Calculated properties

Ag2La6Zn (P-3m1) | r²SCAN | volume of the conventional unit cell (9 atoms): 274.5 Å³ | volume per atom: 30.50 Å³